Computed values

Formula & Symmetry & Functional & Remark & Result \\
\hline
GaCo$_{2}$Ta & I4/mmm & r2SCAN & another spin order may be lower & net magnetic moment 2.0 μB per formula unit \\
Cu$_{3}$Mn$_{3}$GeAs$_{2}$ & P-62m & r2SCAN & - & magnetic moment per formula unit 0.00 μB \\
Yb3O4Cl & P4/mmm & r2SCAN & the magnetic order is undecided & magnetic moment 3.00 μB per formula unit \\
Pb$_{2}$Au & Pa-3 & r2SCAN & - & magnetic moment 0.00 μB/formula unit \\
AuLa$_{2}$Ge & Fm-3m & r2SCAN & - & magnetic moment 0.9 μB per formula unit \\
ZnTeO$_{4}$ & Cmmm & r2SCAN & - & net magnetic moment 0.00 μB per formula unit \\
NaLiTiF6 & P312 & r2SCAN+rVV10 & - & magnetic moment 0.00 μB/formula unit \\
NbCrTe$_{4}$ & Cmmm & PBEsol & another spin order may be lower & total spin moment per formula unit 2.55 μB \\
Ti2AlN & P63/mmc & r2SCAN & - & net magnetic moment 0.00 μB per formula unit \\
Ga$_{5}$Ir$_{4}$Li$_{10}$ & R-3m & r2SCAN & - & magnetic moment 0.00 μB per formula unit \\
Pd$_{8}$RhSc & Amm2 & PBE & - & total spin moment 0.00 μB per formula unit \\
AlBiTeO$_{6}$ & P312 & r2SCAN & - & magnetic moment 0.00 μB/formula unit \\
Y4Co3Cu & Pmm2 & r2SCAN & - & total magnetic moment per formula unit 0.00 μB \\
SrEuSe2 & R-3m & r2SCAN+rVV10 & the magnetic order is undecided & magnetic moment 7.0 μB/formula unit \\
SnCoAg$_{2}$S$_{4}$ & I-4 & r2SCAN+rVV10 & - & total spin moment per formula unit 0.00 μB \\
CrZr$_{2}$B$_{2}$ & P4/mbm & r2SCAN & not the ground state & magnetic moment per formula unit 1.74 μB \\
HfFe5 & F-43m & r2SCAN & - & net magnetic moment 11.72 μB/formula unit \\
MnZn$_{4}$O$_{5}$ & I-4m2 & r2SCAN+U & - & magnetic moment 0.00 μB/formula unit \\
NbFeSn$_{2}$O$_{6}$ & P4/mmm & LDA & another spin order may be lower & net magnetic moment 2.91 μB/formula unit \\
Sb$_{2}$CoNiO$_{6}$ & P4mm & HSE06 & another spin order may be lower & net magnetic moment 1.39 μB/formula unit \\
cubic barium calcium tungstate & - & HSE06 & - & magnetic moment 0.00 μB per formula unit \\
Hf$_{2}$CAs$_{2}$ & P-3m1 & r2SCAN & - & net magnetic moment per formula unit 0.00 μB \\
Ho$_{3}$NTe$_{3}$ & P2$_{1}$/c & HSE06 & 4f moments left out & total spin moment per formula unit 0.00 μB \\
ErCu4Au & F-43m & r2SCAN & 4f moments left out & total magnetic moment 0.00 μB per formula unit \\